## VPO4·2H2O [P21/c]
r2SCAN+U results
effective DOS N$_{v}$ (T = 300 K): 2.7e+20 per cm³
ΔE to next VB (same spin): 0.00 eV
separation of the valence-band edges of the two spin channels: 1.92 eV

## rock-salt KCl [Fm$\bar{3}$m]
r2SCAN+rVV10 results
formation energy relative to the convex hull: 0.0 meV per atom
energy of cohesion: 3.41 eV per atom
density: 2.04 g/cm³
observed: cohesive energy 3.21 eV per atom, density 1.993 g/cm³ (sylvite, specific gravity)